According to HSE, a (10-1)-oriented surface of monoclinic TbO(OH) (space group P21/m) (outermost layer H, subsurface O, from the bulk band edges) (remark: 4f levels left out) has a conduction band minimum below the vacuum level of 0.8 eV.
According to HSE, orthorhombic K3LiP2O7 (010) (space group C2221) (outermost layer Li, subsurface a half layer of K and 2 O, from the bulk band edges) has a conduction band minimum below the vacuum level of -1.1 eV.
According to DFT-LDA, a neutral Se vacancy (site 1 of 4) in a sheet of Mo3S2Se4 (27-atom cell) (remark: doubtful) has a conduction band minimum below the vacuum level of 4.5 eV.
According to r2SCAN+rVV10, rhombohedral CaLaPS (10-17) (space group R3m) (outermost layer a half layer of Ca, subsurface P, from the bulk band edges) has a conduction band minimum below the vacuum level of 2.9 eV.
At the r2SCAN+D3(BJ)-ATM level, rhombohedral ordered Mg0.2Cd0.4Zn0.4Se (11-20) (space group R3m) (film thickness 6.2 Å) shows a conduction band minimum below the vacuum level of 3.7 eV.
According to DFT-LDA, tetragonal ordered Ga0.2Al0.8As (100) (space group I-4m2) (film thickness 4.0 Å) has a conduction band minimum below the vacuum level of 3.8 eV.
According to HSE, tetragonal AgCu2PSe4 (101) (space group I-42m) (outermost layer a half layer of Ag, subsurface Se, from the bulk band edges) has a conduction band minimum below the vacuum level of 4.0 eV.
At the r2SCAN+rVV10 level, orthorhombic KP (001) (space group P212121) (outermost layer K, subsurface P, from the bulk band edges) (remark: The ionisation energy lies outside the usual range, so it may be wrong) shows a conduction band minimum below the vacuum level of 0.3 eV.
According to HSE, the (010) surface of NaHSO4·H2O (space group Cc) (ending in O (out of HO) over H (out of HO) and H, from the bulk band edges) has a conduction band minimum below the vacuum level of 1.3 eV.
According to r²SCAN, monoclinic Ba3B6O11F2 (001) (space group P21) (outermost layer BaO, subsurface BO, from the bulk band edges) has a conduction band minimum below the vacuum level of -0.3 eV.
According to r²SCAN, the (201) surface of La3Ni2O7 (space group Cmcm) (ending in Ni over La and 2 O, from the bulk band edges) has a conduction band minimum below the vacuum level of 3.2 eV.
At the HSE level, cubic In3(PO4)2 (100) (space group I-43d) (outermost layer a half layer of O, subsurface P, 2 O, 3 In, 2 O, P, 4 O and P, from the bulk band edges) shows a conduction band minimum below the vacuum level of 3.2 eV.
According to r²SCAN, monoclinic SrCa3IrO6 (11-1) (space group C2) (outermost layer Sr, subsurface CaO2, from the bulk band edges) has a conduction band minimum below the vacuum level of 2.4 eV.
At the r2SCAN+U level, the (001) surface of SrV3O7 (space group Pmmn) (ending in Sr over 2 O, O and 2 V, from the bulk band edges) shows a conduction band minimum below the vacuum level of 1.0 eV.
According to HSE, rock-salt RbF (110) (outermost layer RbF, subsurface RbF, from the bulk band edges) has a conduction band minimum below the vacuum level of -0.4 eV.
According to r²SCAN, orthorhombic ordered Sc0.5Al0.5N (100) (space group Pmc21) (outermost layer AlN, subsurface ScN, from the bulk band edges) has a conduction band minimum below the vacuum level of 2.8 eV.
According to r²SCAN, rhombohedral SmCuO2 (01-12) (space group R-3m) (outermost layer O, subsurface SmCu, from the bulk band edges) (remark: 4f levels left out) has a conduction band minimum below the vacuum level of 2.0 eV.
At the r²SCAN level, the (100) surface of Ta9VO25 (space group I-4) (ending in O over Ta (out of TaO), O (out of TaO2), half a plane of O, TaO (out of TaO2), O (out of TaO) and O, from the bulk band edges) shows a conduction band minimum below the vacuum level of 3.0 eV.
According to HSE, rhombohedral BaMg2(PO4)2 (01-12) (space group R-3) (outermost layer O, subsurface Mg, O and O, from the bulk band edges) has a conduction band minimum below the vacuum level of 0.0 eV.
According to GGA-PBEsol, rhombohedral PbSnTe2 (11-20) (space group R-3m) (film thickness 4.5 Å) has a conduction band minimum below the vacuum level of 3.7 eV.
According to HSE, monoclinic AgAlTeSe (11-1) (space group Cc) (outermost layer Se, subsurface Al, from the bulk band edges) has a conduction band minimum below the vacuum level of 3.8 eV.
At the HSE level, tetragonal Sr5Sb3F (112) (space group I4/mcm) (outermost layer a half layer of Sr2F2, subsurface Sr, from the bulk band edges) shows a conduction band minimum below the vacuum level of 1.4 eV.
According to r²SCAN, monoclinic Sr2Cu2ZrS5 (010) (space group C2/m) (outermost layer Sr2Cu2ZrS5, subsurface Sr2Cu2ZrS5, from the bulk band edges) has a conduction band minimum below the vacuum level of 3.9 eV.
According to HSE, monoclinic SrHf(AsO4)2 (101) (space group C2/m) (outermost layer 2 O, subsurface 2 O and As, from the bulk band edges) has a conduction band minimum below the vacuum level of 2.8 eV.